{"compound": "TaMo2", "space_group": "I4/mmm", "system": "(116) surface plane", "method": "r2SCAN+rVV10", "surface formation energy [J/m^2]": 3.62}